When TiFe6Al6 (Immm, #71) is calculated with r²SCAN, the electrons per atom (filled shells, Ti 3d) is 2.9, the band centre from the Fermi level (filled shells, Ti 3d) is -1.65 eV, the electrons per atom (filled shells, Fe 3d) is 6.8, the band centre from the Fermi level (filled shells, Fe 3d) is -2.48 eV, the electrons per atom (filled shells, Al 3p) is 2.4 and the band centre from the Fermi level (filled shells, Al 3p) is -3.60 eV. We ran r2SCAN+rVV10 on C16H18O8Zn (C2, #5) and found that its electrons per atom (filled shells, O 2p) is 4.7 and its band centre from the valence band top (filled shells, O 2p) is -4.51 eV. We ran r2SCAN+rVV10 on C3HO6Tb (Pnma, #62) and found that its electrons per atom (filled shells, Tb 5d) is 1.2, its band centre from the valence band top (filled shells, Tb 5d) is -4.25 eV, its electrons per atom (filled shells, H 1s) is 0.8, its band centre from the valence band top (filled shells, H 1s) is -5.77 eV, its electrons per atom (filled shells, C 2p) is 1.9 and its band centre from the valence band top (filled shells, C 2p) is -6.27 eV. We ran r²SCAN on Y2PtGa (P4/mmm, #123) and found that its electrons per atom (filled shells, Ga 4p) is 2.4 and its band centre from the Fermi level (filled shells, Ga 4p) is -2.17 eV. We ran r²SCAN on AgAuS2 (P21/c) and found that its electrons per atom (filled shells, Ag 4d) is 9.8, its band centre from the valence band top (filled shells, Ag 4d) is -3.50 eV, its electrons per atom (filled shells, Au 5d) is 9.1, its band centre from the valence band top (filled shells, Au 5d) is -4.93 eV, its electrons per atom (filled shells, S 3p) is 4.6 and its band centre from the valence band top (filled shells, S 3p) is -3.55 eV. When Cr4Mn2Al3C3 (C2/c) is calculated with r²SCAN, the electrons per atom (filled shells, C 2p) is 3.3 and the band centre from the Fermi level (filled shells, C 2p) is -4.69 eV. When MnNiRh2 (I-4m2, #119) is calculated with r²SCAN, the electrons per atom (filled shells, Mn 3d) is 5.5, the band centre from the Fermi level (filled shells, Mn 3d) is -2.91 eV, the electrons per atom (filled shells, Ni 3d) is 8.8, the band centre from the Fermi level (filled shells, Ni 3d) is -1.82 eV, the electrons per atom (filled shells, Rh 4d) is 8.3 and the band centre from the Fermi level (filled shells, Rh 4d) is -2.94 eV. When CrMn2B6 (Immm) is calculated with r²SCAN, the electrons per atom (filled shells, Cr 3d) is 5.2, the band centre from the Fermi level (filled shells, Cr 3d) is -2.56 eV, the electrons per atom (filled shells, Mn 3d) is 6.0, the band centre from the Fermi level (filled shells, Mn 3d) is -2.73 eV, the electrons per atom (filled shells, B 2p) is 2.4 and the band centre from the Fermi level (filled shells, B 2p) is -5.71 eV. We ran r2SCAN+rVV10 on Rb6GeBr8 (R-3, #148) and found that its electrons per atom (filled shells, Rb 4p) is 6.0, its band centre from the valence band top (filled shells, Rb 4p) is -9.67 eV, its electrons per atom (filled shells, Ge 4s) is 2.0, its band centre from the valence band top (filled shells, Ge 4s) is -5.82 eV, its electrons per atom (filled shells, Ge 4p) is 1.6 and its electrons per atom (filled shells, Br 4p) is 5.7. When Sr6AlRu2O12 (C2/m, #12) is calculated with r²SCAN, the electrons per atom (filled shells, Al 3p) is 0.6, the band centre from the Fermi level (filled shells, Al 3p) is -5.34 eV, the electrons per atom (filled shells, Ru 4d) is 5.8, the band centre from the Fermi level (filled shells, Ru 4d) is -4.81 eV, the electrons per atom (filled shells, O 2p) is 5.2 and the band centre from the Fermi level (filled shells, O 2p) is -3.76 eV. When YTiIr (P4/nmm, #129) is calculated with r²SCAN, the electrons per atom (filled shells, Y 4d) is 2.0, the band centre from the Fermi level (filled shells, Y 4d) is -1.92 eV, the electrons per atom (filled shells, Ti 3d) is 2.9, the band centre from the Fermi level (filled shells, Ti 3d) is -2.17 eV, the electrons per atom (filled shells, Ir 5d) is 8.0 and the band centre from the Fermi level (filled shells, Ir 5d) is -3.11 eV. When ordered Cs1.5Rb0.5CuP (Pm, #6) is calculated with r2SCAN+rVV10, the electrons per atom (filled shells, Cs 5p) is 5.9, the band centre from the valence band top (filled shells, Cs 5p) is -10.12 eV, the electrons per atom (filled shells, Rb 4p) is 6.0, the band centre from the valence band top (filled shells, Rb 4p) is -12.77 eV, the electrons per atom (filled shells, Cu 3d) is 9.8 and the band centre from the valence band top (filled shells, Cu 3d) is -2.29 eV. We ran r²SCAN on C15 NbCo2 (Fd-3m) and found that its electrons per atom (filled shells, Nb 4d) is 4.4, its band centre from the Fermi level (filled shells, Nb 4d) is -2.31 eV, its electrons per atom (filled shells, Co 3d) is 7.7 and its band centre from the Fermi level (filled shells, Co 3d) is -2.66 eV. When CaAuCdIn (Cmc21, #36) is calculated with r²SCAN, the electrons per atom (filled shells, Au 5d) is 9.7, the band centre from the Fermi level (filled shells, Au 5d) is -4.99 eV, the electrons per atom (filled shells, Cd 4d) is 10, the band centre from the Fermi level (filled shells, Cd 4d) is -9.19 eV, the electrons per atom (filled shells, In 5s) is 1.5 and the band centre from the Fermi level (filled shells, In 5s) is -5.64 eV. When Pb2YNpO6 (P21/c) is calculated with r2SCAN+U, the electrons per atom (filled shells, Pb 6s) is 1.8, the band centre from the valence band top (filled shells, Pb 6s) is -6.26 eV, the electrons per atom (filled shells, Pb 6p) is 0.9, the band centre from the valence band top (filled shells, Pb 6p) is -3.47 eV, the electrons per atom (filled shells, Y 4d) is 1.2 and the band centre from the valence band top (filled shells, Y 4d) is -3.57 eV. When Cs4BeBi2 (R-3m, #166) is calculated with r2SCAN+rVV10, the electrons per atom (filled shells, Cs 5p) is 6.0, the band centre from the valence band top (filled shells, Cs 5p) is -9.59 eV, the electrons per atom (filled shells, Bi 6s) is 1.7, the band centre from the valence band top (filled shells, Bi 6s) is -9.48 eV, the electrons per atom (filled shells, Bi 6p) is 4.3 and the band centre from the valence band top (filled shells, Bi 6p) is -0.75 eV. We ran r2SCAN+rVV10 on C10H12ClCuNO4 (P-1, #2) and found that its electrons per atom (filled shells, N 2p) is 3.6, its band centre from the valence band top (filled shells, N 2p) is -4.79 eV, its electrons per atom (filled shells, H 1s) is 0.6, its band centre from the valence band top (filled shells, H 1s) is -5.79 eV, its electrons per atom (filled shells, Cu 3d) is 9.3 and its band centre from the valence band top (filled shells, Cu 3d) is -2.14 eV. We ran r2SCAN+rVV10 on La5AuS4 (C2/m, #12) and found that its electrons per atom (filled shells, La 5d) is 2.1, its band centre from the Fermi level (filled shells, La 5d) is -2.96 eV, its electrons per atom (filled shells, La 4f) is 0.2, its band centre from the Fermi level (filled shells, La 4f) is -2.72 eV, its electrons per atom (filled shells, Au 5d) is 9.5 and its band centre from the Fermi level (filled shells, Au 5d) is -5.25 eV. When Zr3Ti3Au2 (Pmm2) is calculated with r²SCAN, the electrons per atom (filled shells, Zr 4d) is 3.3, the band centre from the Fermi level (filled shells, Zr 4d) is -1.56 eV, the electrons per atom (filled shells, Ti 3d) is 2.9, the band centre from the Fermi level (filled shells, Ti 3d) is -1.04 eV, the electrons per atom (filled shells, Au 5d) is 9.4 and the band centre from the Fermi level (filled shells, Au 5d) is -5.29 eV. When C12H8INO2 (Fdd2, #43) is calculated with r2SCAN+rVV10, the electrons per atom (filled shells, N 2p) is 1.9, the band centre from the valence band top (filled shells, N 2p) is -8.29 eV, the electrons per atom (filled shells, I 5p) is 4.9 and the band centre from the valence band top (filled shells, I 5p) is -1.49 eV. We ran r²SCAN on Zr3NiIr2InGa2 (Amm2, #38) and found that its electrons per atom (filled shells, Zr 4d) is 3.0, its band centre from the Fermi level (filled shells, Zr 4d) is -2.66 eV, its electrons per atom (filled shells, Ni 3d) is 8.9, its band centre from the Fermi level (filled shells, Ni 3d) is -1.99 eV, its electrons per atom (filled shells, Ir 5d) is 8.0 and its band centre from the Fermi level (filled shells, Ir 5d) is -3.13 eV. When Ca2AgZn (Amm2) is calculated with r²SCAN, the electrons per atom (filled shells, Ag 4d) is 9.9, the band centre from the Fermi level (filled shells, Ag 4d) is -5.19 eV, the electrons per atom (filled shells, Zn 3d) is 10 and the band centre from the Fermi level (filled shells, Zn 3d) is -7.42 eV. When C12H16AgClN4O6 (P-421c, #114) is calculated with r2SCAN+rVV10, the electrons per atom (filled shells, N 2p) is 3.6, the band centre from the valence band top (filled shells, N 2p) is -3.52 eV, the electrons per atom (filled shells, H 1s) is 0.7, the band centre from the valence band top (filled shells, H 1s) is -4.97 eV, the electrons per atom (filled shells, Cl 3p) is 1.4 and the band centre from the valence band top (filled shells, Cl 3p) is -7.34 eV. When Hf2CoRh (P4/mmm, #123) is calculated with r²SCAN, the electrons per atom (filled shells, Hf 5d) is 3.0, the band centre from the Fermi level (filled shells, Hf 5d) is -2.90 eV, the electrons per atom (filled shells, Co 3d) is 7.7, the band centre from the Fermi level (filled shells, Co 3d) is -2.64 eV, the electrons per atom (filled shells, Rh 4d) is 8.3 and the band centre from the Fermi level (filled shells, Rh 4d) is -3.42 eV.